At the DFT-r2SCAN level, Sr3Al2N4 in Pnna (at 600 K) shows a lattice thermal conductivity of 2.3 W/(m K), a lattice thermal conductivity κ<sub>l</sub> in the absence of isotopic disorder of 2.3 W/(m K), a polycrystalline lattice thermal conductivity (100 nm grain size) of 2.1 W/(m K), a phononic thermal diffusivity of 0.92 mm²/s, a heat capacity at constant volume (C<sub>v</sub>) of 2.46 MJ/(m³ K) and a heat-capacity-weighted anharmonic linewidth (% of frequency) of 3.9.
According to r2SCAN+rVV10, monoclinic Au<sub>2</sub>TeS in Cm (for T = 300 K) has a phonon frequency at which cumulative κ<sub>lat</sub> reaches 50% of the total of 35 cm^-1 and a phonon frequency at which cumulative κ<sub>lat</sub> reaches 90% of the total of 79 cm^-1.
According to DFT-r2SCAN, potarite (PdHg) in P4/mmm has a plasma energy ħω_p of 6.69 eV, a Fermi-surface rms average of v<sub>F</sub> of 11.1 ×10⁵ m/s, a product of resistivity and mean free path of 12.6 ×10⁻¹⁶ Ω m², a plasma frequency along the direction where it is lowest of 5.94 eV, an ω<sub>p</sub>,max of 7.97 eV and a ρλ product along the best axis of 9.48 ×10⁻¹⁶ Ω m².
According to DFT-HSE06, a substitutional P impurity at the N site (site 2 of 3) in tetragonal Ti<sub>8</sub>N<sub>4</sub>O in P-4m2 (on 1 of 8 sublattice sites) has an electronic density of states near the Fermi level (within about 0.4 eV) of 0.432 states/eV per atom.
According to DFT-r2SCAN, tetragonal La<sub>5</sub>Pd<sub>2</sub>Bi in I4/mcm has a bulk modulus B of 50 GPa.
At the DFT-r2SCAN level, orthorhombic TiCuZnIn in Pmmm shows a bulk resistivity times mean free path along the axis where the product is largest of 27.1 ×10⁻¹⁶ Ω m².
At the r2SCAN+rVV10 with HSE06 band edges level, the GdTaO<sub>4</sub>(11-1)/Ca<sub>4</sub>Bi<sub>2</sub>O(001) heterointerface (remark: 4f levels left out) shows a barrier height for holes going from GdTaO<sub>4</sub> to Ca<sub>4</sub>Bi<sub>2</sub>O of -4.92 eV and a barrier height for electrons going from Ca<sub>4</sub>Bi<sub>2</sub>O to GdTaO<sub>4</sub> of -0.244 eV.
According to DFT-r2SCAN, orthorhombic YMgInSn in Pmmm (remark: metallic, and in good metals electrons carry most of the heat) has a bulk-to-shear modulus ratio of 1.90, a longitudinal speed of sound of 4.09 km s⁻¹, a transverse acoustic velocity of 2.27 km s⁻¹, a mean sound velocity v<sub>m</sub> of 2.53 km s⁻¹, a Debye temperature of 260 K and a minimum lattice contribution to the thermal conductivity of 0.57 W/(m K).
At the DFT-PBEsol level, tetragonal VAg<sub>3</sub> in I4/mmm (remark: not the ground state) shows a unit-cell edge length a of 4.027 Å, a c-axis lattice parameter of 8.025 Å, a crystal density of 9.557 g/cm^3 and an average nearest-neighbour interatomic distance of 2.842 Å.
At the DFT-r2SCAN level, orthorhombic Sc<sub>5</sub>Al in Cmmm shows a plasma energy ħω_p of 1.37 eV, a Fermi-surface rms average of v<sub>F</sub> of 1.84 ×10⁵ m/s, a product of resistivity and mean free path of 53.0 ×10⁻¹⁶ Ω m², a plasma frequency along the direction where it is lowest of 1.25 eV, an ω<sub>p</sub>,max of 1.43 eV and a ρλ product along the best axis of 50.9 ×10⁻¹⁶ Ω m².
At the DFT-r2SCAN level, hexagonal Y<sub>3</sub>Mg<sub>3</sub>Pd<sub>2</sub>Pt in P-62m shows a N_4d(E<sub>F</sub>) of Y in states/(eV·Y atom) of 1.25, a N_4d(E<sub>F</sub>) of Pd in states/(eV·Pd atom) of 0.13 and a N_5d(E<sub>F</sub>) of Pt in states/(eV·Pt atom) of 0.18.
According to DFT-r2SCAN, tetragonal Ag<sub>2</sub>AlBSe<sub>4</sub> in I-4 (remark: signs depend on the cell's orientation) has an ionic contribution to the Pockels coefficient r<sub>41</sub> of -0.85 pm/V, an ionic contribution to the Pockels coefficient r<sub>63</sub> of -0.43 pm/V, an ionic contribution to the Pockels coefficient r<sub>51</sub> of 0.28 pm/V and an ionic contribution to the Pockels coefficient r<sub>13</sub> of 0.02 pm/V.